Calculated properties

CuIn2Se4 (I-4)
functional: isotropic Eliashberg theory in r2SCAN
isotropic Eliashberg T_c (r2SCAN): 0.0 K